Computed values

When Li<sub>3</sub>ErY<sub>2</sub>Te<sub>6</sub> (space group C2/m, monoclinic) is calculated with r²SCAN+rVV10 shifted to the HSE06 gap (remark: 4f levels left out), the computed onset above band gap is 1.23 eV, the onset of direct absorption at 10 per μm is 2.93 eV, the direct absorption at 589 nm is 0.00 per μm and the efficiency of an ideal solar cell 0.5 μm thick by direct absorption is 3.5 %.